Calculated properties

compound; space group; system; functional; remark; result
Zn2Sn2SbP3; C2; conduction electrons; r2SCAN + SOC; The undoped crystal's own electrons and holes change the coefficient by 10 μV/K or more up to 10¹⁸ per cm³ at 900 K, and the second set's often at heavier doping and lower temperature too. Those values hang on the gap, and on giving electrons and holes the same relaxation time. r2SCAN usually makes a gap too narrow. HSE06 gives these bands a gap of 1.00 eV; "thermoelectric power at 600 K and a carrier density of 1e+18 cm⁻³ -368 μV K⁻¹; thermoelectric power at 600 K and a carrier density of 1e+19 cm⁻³ -219 μV K⁻¹; thermoelectric power at 600 K and a carrier density of 1e+20 cm⁻³ -130 μV K⁻¹"
AgSbTe2; R-3m; electrons; r2SCAN + SOC; The undoped crystal's own electrons and holes change the coefficient by 10 μV/K or more up to 10²⁰ per cm³ at 300 K, up to 10²¹ at 600 K and up to 10²¹ at 900 K, and the second set's often at heavier doping and lower temperature too. Those values, of which some even have their sign reversed, hang on the overlap, and on giving electrons and holes the same relaxation time. r2SCAN can close a real gap. HSE06 gives these bands no gap; "thermoelectric power at 600 K and a carrier density of 1e+18 cm⁻³ 23 μV K⁻¹; thermoelectric power at 600 K and a carrier density of 1e+19 cm⁻³ 23 μV K⁻¹; thermoelectric power at 600 K and a carrier density of 1e+20 cm⁻³ 20 μV K⁻¹; thermoelectric power at 600 K and a carrier density of 1e+21 cm⁻³ -31 μV K⁻¹"